According to r²SCAN, orthorhombic intermetallic Sc6CuAg5 (Immm) has a N(EF) of 0.68 per eV per atom.

According to r²SCAN, tetragonal ordered CoIn0.2Al0.8 (P4/mmm) has a N(EF) of 0.25 per eV per atom.